PtMg2Si (#194) / Meep, on r²SCAN / dense L/S contrast of the mask: 94.5 % / mask's best-focus shift between two pitches: 9.8 nm
Nb4Ta6O7 (#123) / Meep, on r²SCAN / dense L/S contrast of the mask: 94.9 % / mask's best-focus shift between two pitches: 7.9 nm
MoV7 (#166) / Meep, on r²SCAN / dense L/S contrast of the mask: 92.0 % / mask's best-focus shift between two pitches: 16.2 nm
BaRe2Si2 (Fddd) / Meep, on r²SCAN / dense L/S contrast of the mask: 95.8 % / mask's best-focus shift between two pitches: 6.2 nm